First-principles data

r2SCAN+rVV10 run on C24H22CuN4O10S2 (No. 2) finished: H–O nearest-neighbor distance = 0.97 Å, N–H nearest-neighbor distance = 1.03 Å, H–C nearest-neighbor distance = 1.08 Å, C–O nearest-neighbor distance = 1.25 Å, N–C nearest-neighbor distance = 1.33 Å, closest C–C contact distance = 1.38 Å
DFT (r2SCAN) run on pyrite CuS2 finished: closest S–S contact distance = 2.02 Å, Cu–S nearest-neighbor distance = 2.45 Å
r2SCAN+rVV10 run on Na3La2PuSe6 (No. 12) finished: Pu–Se nearest-neighbor distance = 2.94 Å, La–Se nearest-neighbor distance = 3.00 Å, Na–Se nearest-neighbor distance = 3.03 Å
DFT (r2SCAN) run on Ag2HgSiS4 (No. 31) finished: Si–S nearest-neighbor distance = 2.13 Å, Ag–S nearest-neighbor distance = 2.52 Å, Hg–S nearest-neighbor distance = 2.54 Å
DFT (r2SCAN) run on YbPdIn (No. 189) finished: Pd–In nearest-neighbor distance = 2.78 Å, Yb–Pd nearest-neighbor distance = 3.03 Å
r2SCAN+U run on NiRhF6 (Fm-3m) finished: Rh–F nearest-neighbor distance = 1.91 Å, Ni–F nearest-neighbor distance = 1.98 Å
DFT (r2SCAN) run on La3Pt2Ga4 (C2/m) finished: Pt–Ga nearest-neighbor distance = 2.52 Å, La–Pt nearest-neighbor distance = 3.11 Å, La–Ga nearest-neighbor distance = 3.21 Å
DFT (r2SCAN) run on MgMn2Pd9 (No. 123) finished: Mn–Pd nearest-neighbor distance = 2.75 Å, Mg–Pd nearest-neighbor distance = 2.76 Å, closest Pd–Pd contact distance = 2.76 Å
DFT (r2SCAN) run on K2ScIO6 (R-3m) finished: I–O nearest-neighbor distance = 1.88 Å, Sc–O nearest-neighbor distance = 2.04 Å, K–O nearest-neighbor distance = 2.68 Å
DFT (r2SCAN) run on Mg2Co (No. 140) finished: closest Co–Co contact distance = 2.48 Å, Mg–Co nearest-neighbor distance = 2.70 Å
DFT (r2SCAN) run on SrPdZn2 (No. 166) finished: Pd–Zn nearest-neighbor distance = 2.57 Å, Sr–Zn nearest-neighbor distance = 3.16 Å
DFT (r2SCAN) run on Ti2WRh9 (No. 123) finished: Ti–Rh nearest-neighbor distance = 2.67 Å, closest Rh–Rh contact distance = 2.68 Å, W–Rh nearest-neighbor distance = 2.68 Å
DFT (r2SCAN) run on Ti4CuC2 (No. 63) finished: Ti–C nearest-neighbor distance = 2.10 Å, Ti–Cu nearest-neighbor distance = 2.48 Å
r2SCAN+U run on Mn5Cr(PO4)6 (No. 1) finished: P–O nearest-neighbor distance = 1.50 Å, Mn–O nearest-neighbor distance = 1.82 Å, Cr–O nearest-neighbor distance = 1.93 Å
DFT (r2SCAN) run on TlIO3 (No. 160) finished: I–O nearest-neighbor distance = 1.82 Å, Tl–O nearest-neighbor distance = 2.93 Å
DFT (r2SCAN) run on LaIr2Al5 (No. 71) finished: Ir–Al nearest-neighbor distance = 2.37 Å, La–Ir nearest-neighbor distance = 3.30 Å
DFT (r2SCAN) run on Na2Ga2As3 (P21/c) finished: Ga–As nearest-neighbor distance = 2.43 Å, closest As–As contact distance = 2.48 Å, Na–As nearest-neighbor distance = 2.86 Å
r2SCAN+rVV10 run on Tl3LaAc2Te6 (No. 12) finished: La–Te nearest-neighbor distance = 3.24 Å, Ac–Te nearest-neighbor distance = 3.32 Å, Tl–Te nearest-neighbor distance = 3.47 Å
r2SCAN+rVV10 run on MgInSn2Se5 (No. 36) finished: In–Se nearest-neighbor distance = 2.53 Å, Sn–Se nearest-neighbor distance = 2.63 Å, Mg–Se nearest-neighbor distance = 2.74 Å
DFT (r2SCAN) run on GdAlO3 (No. 221) finished: Al–O nearest-neighbor distance = 1.85 Å, Gd–O nearest-neighbor distance = 2.62 Å
DFT (r2SCAN) run on AcRhSbO6 (No. 163) finished: Rh–O nearest-neighbor distance = 2.00 Å, Sb–O nearest-neighbor distance = 2.00 Å, Ac–O nearest-neighbor distance = 2.53 Å
DFT (r2SCAN) run on GaPSeS3 (No. 1) finished: P–S nearest-neighbor distance = 2.05 Å, P–Se nearest-neighbor distance = 2.21 Å, Ga–S nearest-neighbor distance = 2.30 Å
r2SCAN+rVV10 run on GdThAs2 (No. 166) finished: Gd–As nearest-neighbor distance = 2.94 Å, Th–As nearest-neighbor distance = 2.98 Å
DFT (r2SCAN) run on TlAc(PO4)2 (No. 148) finished: P–O nearest-neighbor distance = 1.54 Å, Tl–O nearest-neighbor distance = 2.25 Å, Ac–O nearest-neighbor distance = 2.80 Å
DFT (r2SCAN) run on Zr6Co2Al (No. 71) finished: Zr–Co nearest-neighbor distance = 2.53 Å, Zr–Al nearest-neighbor distance = 2.84 Å
r2SCAN+rVV10 run on hexagonal LaCl3 (No. 176) finished: La–Cl nearest-neighbor distance = 2.95 Å
r2SCAN+rVV10 run on C6H12N5NaO5 (No. 2) finished: O–H nearest-neighbor distance = 0.98 Å, C–H nearest-neighbor distance = 1.08 Å, O–N nearest-neighbor distance = 1.31 Å, closest N–N contact distance = 1.32 Å, C–N nearest-neighbor distance = 1.34 Å, closest C–C contact distance = 1.37 Å
DFT (r2SCAN) run on Mn2NiPt5 (No. 55) finished: Mn–Pt nearest-neighbor distance = 2.67 Å, Ni–Pt nearest-neighbor distance = 2.67 Å
DFT (r2SCAN) run on Zr3Co (Pnma) finished: Zr–Co nearest-neighbor distance = 2.53 Å
DFT (r2SCAN) run on Chevrel-phase YMo6Se8 finished: Mo–Se nearest-neighbor distance = 2.52 Å, Y–Se nearest-neighbor distance = 2.80 Å
DFT (r2SCAN) run on Sc4ZrCu (No. 123) finished: Sc–Cu nearest-neighbor distance = 2.78 Å, Sc–Zr nearest-neighbor distance = 3.20 Å
r2SCAN+rVV10 run on La7CoBr12 (No. 148) finished: La–Co nearest-neighbor distance = 2.78 Å, La–Br nearest-neighbor distance = 3.03 Å